Computed values

r2SCAN predicts that Rb2AgBrF3 in Amm2 has a field gradient Vzz (Rb) of 3.26 ×10²¹ V/m², a field gradient's asymmetry (Rb) of 0.28, a quadrupole coupling size (Rb) of 10.5 MHz, a highest NQR line (Rb) of 5.33 MHz, a field gradient Vzz (Ag) of 5.91 ×10²¹ V/m² and a field gradient's asymmetry (Ag) of 0.23. r²SCAN+U predicts that CsLi2CeCl6 in R-3 has a field gradient Vzz (Cs) of -8.73 ×10²¹ V/m², a field gradient's asymmetry (Cs) of 0.00, a quadrupole coupling size (Cs) of 0.724 MHz, a highest NQR line (Cs) of 0.155 MHz, a field gradient Vzz (Li) of 0.005 ×10²¹ V/m² and a field gradient's asymmetry (Li) of 0.00. r2SCAN gives PtGeS in Pca21 a field gradient Vzz (Ge) of 12.7 ×10²¹ V/m², a field gradient's asymmetry (Ge) of 0.05, a quadrupole coupling size (Ge) of 60.2 MHz, a highest NQR line (Ge) of 10.0 MHz, a field gradient Vzz (S) of 0.74 ×10²¹ V/m² and a field gradient's asymmetry (S) of 0.71. r²SCAN+rVV10 predicts that K2LiTiAs2 in Ibam, #72 has a field gradient Vzz (As) of 7.47 ×10²¹ V/m², a field gradient's asymmetry (As) of 0.36, a quadrupole coupling size (As) of 56.2 MHz and a highest NQR line (As) of 28.7 MHz. r2SCAN gives BaAlSi in P6_3/mmc, #194 a field gradient Vzz (Al) of 0.61 ×10²¹ V/m², a field gradient's asymmetry (Al) of 0.00, a quadrupole coupling size (Al) of 2.17 MHz, a highest NQR line (Al) of 0.651 MHz and a field gradient Vzz (Si) of 0.02 ×10²¹ V/m². r2SCAN predicts that La2Cu5Zn in Cmcm, #63 has a field gradient Vzz (Zn) of 5.41 ×10²¹ V/m², a field gradient's asymmetry (Zn) of 0.27, a quadrupole coupling size (Zn) of 16.0 MHz and a highest NQR line (Zn) of 4.72 MHz. r2SCAN predicts that BaThN2 in P6_3/mmc, #194 has a field gradient Vzz (Ba) of -24.9 ×10²¹ V/m², a field gradient's asymmetry (Ba) of 0.00, a quadrupole coupling size (Ba) of 142 MHz, a highest NQR line (Ba) of 71.1 MHz, a field gradient Vzz (Th) of 39.7 ×10²¹ V/m² and a field gradient's asymmetry (Th) of 0.00. r2SCAN gives ScCoGa4 in Cmcm, #63 a field gradient Vzz (Sc) of 2.36 ×10²¹ V/m², a field gradient's asymmetry (Sc) of 0.23, a quadrupole coupling size (Sc) of 12.6 MHz, a highest NQR line (Sc) of 2.68 MHz, a field gradient Vzz (Co) of 2.74 ×10²¹ V/m² and a field gradient's asymmetry (Co) of 0.35. r2SCAN gives ZrNbB4 in P6/mmm, #191 a field gradient Vzz (Zr) of 4.80 ×10²¹ V/m², a field gradient's asymmetry (Zr) of 0.00, a quadrupole coupling size (Zr) of 20.4 MHz, a highest NQR line (Zr) of 6.13 MHz, a field gradient Vzz (Nb) of 2.48 ×10²¹ V/m² and a field gradient's asymmetry (Nb) of 0.00. r2SCAN gives MgTa2Ni9 in P4/mmm, #123 a field gradient Vzz (Mg) of 0.01 ×10²¹ V/m², a field gradient Vzz (Ta) of 1.20 ×10²¹ V/m², a field gradient's asymmetry (Ta) of 0.00, a quadrupole coupling size (Ta) of 91.9 MHz and a highest NQR line (Ta) of 19.7 MHz. r²SCAN+U gives PbCo2SbO6 in R3, #146 a field gradient Vzz (Pb) of -21.8 ×10²¹ V/m², a field gradient's asymmetry (Pb) of 0.00, a field gradient Vzz (Sb) of 7.83 ×10²¹ V/m², a field gradient's asymmetry (Sb) of 0.00, a quadrupole coupling size (Sb) of 103 MHz and a highest NQR line (Sb) of 30.8 MHz. r²SCAN+rVV10 predicts that CaRe3(OH)3S4·3H2O in P-3, #147 has a field gradient Vzz (Ca) of -0.27 ×10²¹ V/m², a field gradient's asymmetry (Ca) of 0.00, a quadrupole coupling size (Ca) of 0.264 MHz, a highest NQR line (Ca) of 0.057 MHz, a field gradient Vzz (Re) of -11.5 ×10²¹ V/m² and a field gradient's asymmetry (Re) of 0.20. r²SCAN+rVV10 predicts that Cs2TlAcBr6 in P2_1/c, #14 has a field gradient Vzz (Cs) of -2.46 ×10²¹ V/m², a field gradient's asymmetry (Cs) of 0.45, a quadrupole coupling size (Cs) of 0.204 MHz, a highest NQR line (Cs) of 0.043 MHz, a field gradient Vzz (Tl) of 4.08 ×10²¹ V/m² and a field gradient's asymmetry (Tl) of 0.16. r2SCAN gives Li3ErSb2 in P-3m1, #164 a field gradient Vzz (Sb) of 0.40 ×10²¹ V/m², a field gradient's asymmetry (Sb) of 0.00, a quadrupole coupling size (Sb) of 5.31 MHz and a highest NQR line (Sb) of 1.59 MHz. r2SCAN gives SrMg2Ag3 in Cmcm, #63 a field gradient Vzz (Sr) of -2.64 ×10²¹ V/m², a field gradient's asymmetry (Sr) of 0.89, a quadrupole coupling size (Sr) of 19.5 MHz, a highest NQR line (Sr) of 3.03 MHz, a field gradient Vzz (Mg) of 0.71 ×10²¹ V/m² and a field gradient's asymmetry (Mg) of 0.37. r²SCAN+U predicts that AgCrF6 in P-1, #2 has a field gradient Vzz (Ag) of -18.4 ×10²¹ V/m², a field gradient's asymmetry (Ag) of 0.35, a field gradient Vzz (Cr) of -7.80 ×10²¹ V/m², a field gradient's asymmetry (Cr) of 0.85, a quadrupole coupling size (Cr) of 28.3 MHz and a highest NQR line (Cr) of 15.7 MHz.